Computed values

| Crystal | Symmetry | Case | Functional | Remark | Result |
|---|---|---|---|---|---|
| PbCd3SSe3 | Pmm2 | - | OFR2 | - | reciprocal of the direction-averaged inverse hole effective mass 0.884 m_e |
| tetragonal HgCdTe2 | P-4m2 | H(i) defect | HSE06 | - | (+/0) defect level above the top of the valence band 0.72 eV; (+/0) defect level below the bottom of the conduction band 0.00 eV |
| trigonal BaLaPt2Bi2 | P-3m1 | - | HSE06 | - | softest optical mode frequency at q = 0 (negative if unstable) 37.80 cm^-1 |
| triclinic PdSi3P2 | P1 | free holes | HSE06 + SOC | - | thermoelectric power (TEP) at 300 K with doping of 1e+18 per cubic centimetre 469 uV/K; thermoelectric power (TEP) at 300 K with doping of 1e+19 per cubic centimetre 280 uV/K; thermoelectric power (TEP) at 300 K with doping of 1e+20 per cubic centimetre 124 uV/K; thermoelectric power (TEP) at 300 K with doping of 1e+21 per cubic centimetre 37 uV/K |
| orthorhombic BaSrMgTe3 | Cmcm | - | r2SCAN+D3(BJ)-ATM | - | direction-averaged optical dielectric constant 5.440; n_avg (long-wavelength limit, mean over directions) 2.332 |
| hexagonal Ti6BBi2 | P-62m | - | r2SCAN | - | reflectivity at 450 nm 49 %; reflectivity at 550 nm 43 %; reflectivity at 633 nm 53 %; reflectivity at 650 nm 55 % |
| B0.7N0.3 glass (mass density 3.190 g cm⁻³) | - | - | r2SCAN+rVV10 | a learned potential made the glass | E-modulus 633 GPa; mean coordination 4.72; average nearest-neighbor bond length 1.640 angstrom; per-atom formation energy -0.329 eV atom⁻¹; hydrostatic pressure 27 GPa |
| trigonal CaPbGeBr6 | P-31c | - | r2SCAN+rVV10 | - | absolute value of the nuclear quadrupole coupling constant of bromine 136 MHz; highest nuclear quadrupole resonance frequency of bromine 76.3 MHz |